We ran DFT (r2SCAN) on the B 1s level in CrB-type VB (reference: ZrB2, in space group 191) and found that its BE relative to E_F is 187.22 eV, its core-level shift (CLS) is -0.68 eV, its initial-state core-level shift is -0.58 eV and its relaxation contribution to the binding energy shift is -0.10 eV.

We ran hybrid DFT (HSE06) on the Mo 3d5/2 level in MoB [I4₁/amd] and found that its BE relative to E_F is 227.23 eV.

When the C 1s core level of alpha-Ta2C [P-3m1] is calculated with hybrid DFT (HSE06), the BE relative to E_F is 282.65 eV.

We ran hybrid DFT (HSE06) on the In 3d5/2 level in BiIn [P4/nmm] and found that its BE relative to E_F is 441.37 eV.

We ran DFT (r2SCAN) on the Pt 4f core level of Pt8Al21 [I41/a] (reference: platinum, in space group 225) and found that its BE relative to E_F is 73.11 eV, its core-level shift (CLS) is 2.04 eV, its initial-state core-level shift is 1.22 eV and its relaxation contribution to the binding energy shift is 0.82 eV.

We ran DFT (r2SCAN) on the B 1s core level of β-WB [Cmcm] (reference: ZrB2, in space group 191) and found that its BE relative to E_F is 188.93 eV, its core-level shift (CLS) is 1.03 eV, its initial-state core-level shift is 1.14 eV and its relaxation contribution to the binding energy shift is -0.11 eV.

We ran DFT (r2SCAN) on the Ba 3d level in VBaSe₂S [Amm2] (reference: barium, in space group 229) and found that its BE relative to E_F is 780.20 eV, its core-level shift (CLS) is -0.30 eV, its initial-state core-level shift is -1.37 eV and its relaxation contribution to the binding energy shift is 1.08 eV.

We ran DFT (r2SCAN) on the Nb 3d core level of Nb3Se4 [P63/m] (reference: niobium, in space group 229) and found that its BE relative to E_F is 203.30 eV, its core-level shift (CLS) is 1.00 eV, its initial-state core-level shift is 1.08 eV and its relaxation contribution to the binding energy shift is -0.08 eV.

We ran DFT (r2SCAN) on the Ir 4f level in Ir₄LaB₄ [P4₂/n] (reference: iridium, in space group 225) and found that its BE relative to E_F is 60.78 eV, its core-level shift (CLS) is -0.02 eV, its initial-state core-level shift is -0.29 eV and its relaxation contribution to the binding energy shift is 0.27 eV.

When the Rh 3d5/2 level in Al₅Rh₂ [P6₃/mmc] is calculated with hybrid DFT (HSE06), the BE relative to E_F is 306.00 eV.

We ran DFT (r2SCAN) on the Ge 3d level in PdMnGe [P6̄2m] (reference: germanium, in space group 227) and found that its BE relative to E_F is 28.88 eV, its core-level shift (CLS) is -0.48 eV, its initial-state core-level shift is -0.10 eV and its relaxation contribution to the binding energy shift is -0.38 eV.